Simulation summary

Formula; Space group; Theory; Remark; Result
La4PdAu3; Pmm2; r²SCAN; -; "unit cell volume 217.7 Å³; number of formula units Z 1; volume per atom 27.21 Å³"
PtCuBi2; P-3m1; PET-MAD-S 1.6 (machine-learned potential); -; "unit cell volume 88.74 Å³; number of atoms in the cell 4; volume per atom 22.18 Å³"
Pt2CuAs; Fm-3m; SCAN; -; "unit cell volume 229.2 Å³; number of atoms in the cell 16"
PdCoNi6; R-3m; PET-OMat-S (machine-learned potential); -; unit cell volume (hexagonal axes, 24 atoms) 276.2 Å³
NbTi3N4; P4/mmm; PET-MAD-S 1.6 (machine-learned potential); -; "volume of the conventional unit cell 79.00 Å³; number of formula units Z 1"
Li2CuGe; P4/nmm; r²SCAN; -; "unit-cell volume 107.3 Å³; number of atoms in the cell 8"
Fe4Ti2O9; P-1; r2SCAN+U; -; "conventional cell volume 313.8 Å³; number of formula units Z 2"
TlHgVO5; C2/c; r²SCAN; -; volume of the unit cell (32 atoms) 473.6 Å³
NiAu; P4/nmm; HSEsol; doubtful: the cell isn't fully relaxed; "volume of the unit cell (4 atoms) 56.56 Å³; volume per atom 14.14 Å³"
β-Nb2N; P-31m; PBEsol; -; "unit cell volume 118.7 Å³; number of formula units Z 3"
scheelite-type BaWO4; I41/a; PET-MAD-S 1.6 (machine-learned potential); -; "unit-cell volume (24 atoms) 403.6 Å³; volume per atom 16.82 Å³"
Gd3Sc2Al3O12 garnet; -; r2SCAN+rVV10; -; "conventional cell volume 1904 Å³; number of atoms in the cell 160"
VPd; Pmma; r²SCAN; -; unit cell volume (4 atoms) 55.82 Å³
ZrSi2N4; Cc; r²SCAN; -; "cell volume 674.2 Å³; number of atoms in the cell 56"
TaNb3Se2; P4mm; rVV10; -; "unit cell volume 118.5 Å³; number of formula units Z 1"
Ca4Au2SbP; P2/m; PBEsol; -; "unit-cell volume 187.9 Å³; number of formula units Z 1"
SrCaSn4; P2/m; MACE-MPA-0 (machine-learned potential); -; "unit cell volume 187.2 Å³; number of formula units Z 1"
Cs2TeBr3Cl3; Cm; HSE06; -; "unit-cell volume 668.4 Å³; number of atoms in the cell 18; volume per atom 37.13 Å³"
NaBiSe2; Fd-3m; PBE; -; "volume of the conventional unit cell 1759 Å³; number of formula units Z 16"
Zr3CoZn; Pmc21; r²SCAN; -; volume of the unit cell (10 atoms) 188.5 Å³
HfCuSi2; P4/nmm; PBEsol; -; conventional cell volume (Z = 2) 118.4 Å³
Ag2Ga2SSe3; C2; r²SCAN; -; "unit cell volume 382.4 Å³; number of atoms in the cell 16"
Ge2BiSb3Te2Se6; Cm; PBEsol; -; "conventional cell volume (28 atoms) 786.0 Å³; volume per atom 28.07 Å³"
BaRhSiO6; P312; HSE12s; -; "unit-cell volume 120.6 Å³; number of formula units Z 1; volume per atom 13.40 Å³"